Calculated properties

When Hf$_4$ZrTiN$_4$O$_6$ [Cm] is calculated with r²SCAN, the volume of the unit cell is 433.0 Å³ and the number of formula units Z is 2.

When Ta [Im-3m] is calculated with GGA-PBE, the volume of the unit cell (2 atoms) is 36.64 Å³.

We ran AM05 on BaMgO$_2$ [P4/nmm] and found that its volume of the unit cell (8 atoms) is 119.8 Å³.

When Hf$_6$Al$_2$O [P$\bar{3}$m1] is calculated with vdW-DF3-opt1, the volume of the unit cell is 163.3 Å³ and the number of atoms in the cell is 9.

When W$_2$Ni$_3$IrCo$_2$ [Pm] is calculated with MACE-MPA-0 (machine-learned potential), the volume of the unit cell is 98.90 Å³ and the number of atoms in the cell is 8.

When LaYSbP [R3m] is calculated with PET-OMAD-S (machine-learned potential), the volume of the unit cell (hexagonal axes, Z = 3) is 331.3 Å³.

When SrPd$_9$Sb$_2$P$_3$ [P6$_3$/mmc] is calculated with r²SCAN, the volume of the unit cell (Z = 2) is 555.3 Å³.

We ran CAM-B3LYP on Y$_2$ScAlO$_6$ [C2/m] and found that its volume of the unit cell is 225.9 Å³ and its number of formula units Z is 2.

We ran GGA-PBEsol on Sr₂UMgO₆ [Fm-3m, no. 225] and found that its volume of the unit cell (Z = 4) is 550.4 Å³.

When ZnSiN$_2$ [P$\bar{6}$m2] is calculated with DFT-LDA, the volume of the unit cell is 44.25 Å³ and the number of atoms in the cell is 4.

We ran r²SCAN on Cs$_3$SrPb$_2$F$_9$ [P$\bar{3}$m1] and found that its volume of the unit cell (15 atoms) is 334.2 Å³.

When VFeSi$_4$ [P6$_2$22] is calculated with r²SCAN, the volume of the unit cell (Z = 3) is 215.3 Å³.